First-principles data

BaCd2P2 [P-3m1], Ba and Cd on each other's sites, charge: 0
functional: r2SCAN+rVV10
energy to exchange two nearby atoms: 3.40 eV

LaAuAl [Pnma, no. 62], pair of Al_Au and Au_Al antisite defects, charge: 0
functional: r2SCAN
energy to exchange two nearby atoms: 0.23 eV

VNi3Al2 [P4/mmm, no. 123], Al–V exchange defect, charge: 0
functional: r2SCAN
energy to exchange two nearby atoms: 0.26 eV